{"compound": "ScBe2B", "space_group": "Cmcm", "method": "DFT-r2SCAN", "cell volume per atom [Å³ per atom]": 11}